Simulation summary

PBEsol+DMFT at 600 K with a fixed double counting predicts that Zr2TiBi [I4/mcm] (double counting: fixed, bands: pbesol, kelvin: 600) has a share of the density of states projected onto magnetic ions at the poorer gap edge in dynamical mean-field theory (0 if there is no gap or a wide band sets it) of 0.00 %.

PBEsol+DMFT at 600 K predicts that cubic Mn7SmO12 [Im-3] (remark: 4f levels left out; 4f moments left out) has a share of the density of states projected onto magnetic ions at the poorer gap edge in dynamical mean-field theory (0 if there is no gap or a wide band sets it) of 0.00 % and a site-averaged persistent magnetic moment μ_Mn in DMFT of 3.89 μ_B.